Q: What does vdW-DF give for Ga2Al4N3P3 [P3m1]?
A: The unit cell volume is 194.1 Å³ and the number of formula units Z is 1.